Simulation summary

Task: estimate the r²SCAN+rVV10 result for the V$_{\mathrm{Sn}}^{0}$ defect in chalcopyrite zinc tin antimonide (under tin-rich conditions) (remark: ends as Sb on Sn's site beside a vacancy of Sb).
Answer: change in total magnetization 0.0 Bohr magnetons

Q: What does r2SCAN meta-GGA give for ordered ScIn$_{0.8}$Al$_{0.2}$ (space group P4/mmm)?
A: The elastic stiffness constant C$_{11}$ is 107 GPa, the elastic stiffness constant C$_{12}$ is 55.4 GPa, the elastic stiffness constant C$_{13}$ is 56.3 GPa, the elastic stiffness constant C$_{33}$ is 117 GPa, the elastic stiffness constant C$_{44}$ is 65.2 GPa and the elastic stiffness constant C$_{66}$ is 54.1 GPa.

Task: estimate the r²SCAN+rVV10 result for P63mc CdSe(11-20) on Pnnm FeSe2(010).
Answer: work of separation 0.349 J/m2, shortest distance across the interface 2.64 Å and interfacial dipole energy -0.149 eV

Task: estimate the r2SCAN meta-GGA result for Cd$_{2}$HgO$_{2}$Cl$_{2}$ (space group C2/m).
Answer: per-atom electron population of the occupied Cl(3p) states 5.7 and centroid of the occupied Cl 3p PDOS (E$_{VBM}$ = 0) -2.12 eV

Q: What does r²SCAN+rVV10 give for the F-43m GaP(110)/Cmcm InPO$_{4}$(112) interface, coincidence cell 2?
A: The work of separation is 0.811 J/m2, the shortest distance across the interface is 1.67 Å and the interfacial dipole energy is -0.783 eV.

Task: estimate the r²SCAN+U result for VSb$_{2}$F$_{8}$ (space group C2/c).
Answer: Curie point 0.81 K, magnetic transition temperature (MFA) 1.1 K, asymptotic Curie temperature 1.1 K, magnon band width 0.29 meV, spin-wave stiffness coefficient 1.1 meV Å² and exchange stiffness constant A$_{ex}$ 0.01 pJ/m

Task: estimate the r2SCAN meta-GGA result for NiCrAs (space group P-62m).
Answer: formation energy from the elements -0.34 eV/atom

Q: What does HSE06 hybrid DFT give for AgLiF$_{2}$ (space group R-3m)?
A: The computed lowest direct bandgap is 5.067 eV.

Task: estimate the rVV10 result for a sheet of WMoS3Se (space group Cm) (1 layer).
Answer: cleaving energy 0.45 J/m2

Q: What does PET-OMat-S (machine-learned potential) give for ordered Ta$_{2}$V$_{3}$Sn$_{0.5}$Si$_{0.5}$ (space group P-3m1) (remark: without LO-TO splitting)?
A: The top zone-centre optical mode is 407 1/cm.

Q: What does r²SCAN+rVV10 with HSE06 band edges give for the Si$_{\mathrm{Se}}$ defect in olivine-type Ca$_{2}$SiSe$_{4}$ (Wyckoff position 8d at (0.17, 0.54, 0.26), chemical potential limit that minimizes the defect formation energy) (remark: further charges may be stable)?
A: The charge-state -2 formation energy (E$_{F}$ at the VB maximum) is 8.91 eV.

Task: estimate the DFT (PBEsol) result for double perovskite OsCuBa$_{2}$O$_{6}$.
Answer: cell volume per atom 13.2 Å³ per atom

Task: estimate the r2SCAN meta-GGA result for ordered Ta$_{7}$Te$_{3.5}$Se$_{9.5}$ (space group R3).
Answer: modulus of rigidity 37 GPa and elastic modulus 90 GPa

Q: What does r2SCAN meta-GGA give for Sc3TiRu4 (space group Im-3m)?
A: The density is 7.72 g cm⁻³, the energy above the lowest-energy combination of other phases is 21 meV/atom and the density of states at the Fermi level is 0.66 per eV per atom.

Q: What does r²SCAN+rVV10 give for Rb2TcCl4F2 (space group C2/m)?
A: The average Bader volume per Rb atom is 26.1 Å^3, the average Bader volume per Tc atom is 11.7 Å^3, the average Bader volume per Cl atom is 28.7 Å^3 and the average Bader volume per F atom is 16.1 Å^3.

Task: estimate the r2SCAN meta-GGA result for an a-Sm$_{0.9}$Zr$_{0.1}$O$_{1.55}$/4H-SiC gate stack (remark: a learned potential made the glass).
Answer: mass density of the insulator 6.719 g cm⁻³ and optical dielectric constant of the insulator 3.947

Q: What does DFT (PBEsol) give for potassium gold chloride (KAuCl4) (space group P21/c, No. 14) (ε_[010] = +0.8%, uniaxial)?
A: The effective mass of electrons is 0.87 m0.

Q: What does r2SCAN meta-GGA give for Nowotny–Juza MgLiAs (remark: signs depend on the cell's orientation)?
A: The piezoelectric modulus e$_{14}$ is -0.09 C/m².

Task: estimate the rSCAN result for SnCa$_{2}$Se$_{2}$S (space group Imm2) ((001) in-plane biaxial strain of +0.75%).
Answer: cell volume per atom 26.1 Å³ per atom

Q: What does r²SCAN+rVV10 give for AlInMgS$_{4}$ (space group P3m1) (temperature: 300)?
A: The largest eigenvalue of κ$_{lat}$ (r2SCAN, phonon BTE, T = 300 K) is 15.31 W m⁻¹ K⁻¹, the isotope-pure κ$_{ph}$ at T = 300 K, averaged over directions (BTE, r2SCAN) is 10.78 W m⁻¹ K⁻¹, the four-phonon contribution to the total scattering rate of heat-carrying phonons at 300 K (BTE, r2SCAN) is 9.3 %, the r2SCAN BTE mean free path Λ$_{50}$ at 50% thermal conductivity accumulation at 300 K is 42.9 nm, the κ$_{L}$ along a at 300 K (BTE, r2SCAN) is 15.31 W m⁻¹ K⁻¹ and the BTE-calculated b-direction phonon thermal conductivity κ$_{ph}$ at 300 K in r2SCAN is 15.31 W m⁻¹ K⁻¹.

Task: estimate the r²SCAN shifted to the HSE06 gap result for DyTb$_{2}$Li$_{3}$S$_{6}$ (space group C2/m).
Answer: long-wavelength index of refraction 2.33, optical dielectric constant 5.43, n at 589 nm 2.45, long-wavelength birefringence 0.097, Δn at 589 nm 0.119 and ν$_{d}$ 15

Task: estimate the r²SCAN+rVV10 result for PaSe2I2 (space group C2/m).
Answer: energy above hull (E$_{hull}$) 48 meV/atom, cohesive energy per atom 4.13 eV/atom, density 5.92 g cm⁻³ and ΔH$_{f}$ (incl. SOC) -1.091 eV/atom

Q: What does r2SCAN meta-GGA give for TiSiC$_{2}$ (space group P-4m2) (uniaxial strain ε = +2% along [001])?
A: The average transverse strain is -0.614 %.

Task: estimate the Boltzmann transport in two models of scattering (r²SCAN's bands fitted to HSE06's, with spin-orbit coupling) result for BiSb$_{3}$Te$_{6}$ (space group Pm) (temperature: 300, bands: hse06, doping: 19).
Answer: two-signed thermoelectric power at T = 300 K 0.0 uV/K